When the (31-1) surface of Hf2Ti2C3 (space group C2/m) is calculated with r2SCAN, the surface formation energy is 1.99 J/m2.

When Ti2WCo (space group P4/mmm, #123) is calculated with r2SCAN, the density of states at the Fermi level with spin-orbit coupling is 0.68 per eV per atom and the SOC-corrected cohesive energy is 5.53 eV/atom.